Computed values

Calculations on cubic Na4Al3Ge3O12Br (space group P-43n, #218) with r2SCAN+SOC yield an Eg (r2SCAN+SOC) of 4.53 eV.

Calculations on orthorhombic Mg2GeSe4 (space group Pnma, #62) with r2SCAN+SOC yield an Eg (r2SCAN+SOC) of 1.80 eV. In experiments on Mg2GeSe4 (Pnma), the band gap is 2.02 eV (orthorhombic, single crystal).

With r2SCAN+SOC, we obtain for triclinic AuAsSe4 (space group P-1, #2) an Eg (r2SCAN+SOC) of 1.03 eV.

Calculations on monoclinic Na3BO3 (space group P21/c, #14) with r2SCAN+SOC yield an Eg (r2SCAN+SOC) of 3.73 eV.

Calculations on SrCaZnSbAs (space group Cmc21) with r2SCAN+SOC yield an Eg (r2SCAN+SOC) of 0.63 eV.

With r2SCAN+SOC, we obtain for Ag2HgSnSeS3 (space group Cm) an Eg (r2SCAN+SOC) of 0.22 eV.

Calculations on trigonal W2MoTe2Se2S2 (space group P3m1, #156) with r2SCAN+SOC yield an Eg (r2SCAN+SOC) of 0.00 eV.

Calculations on triclinic C14H26Cl4Hg2N2O4P2S2 (space group P-1, #2) with r2SCAN+SOC yield an Eg (r2SCAN+SOC) of 2.55 eV.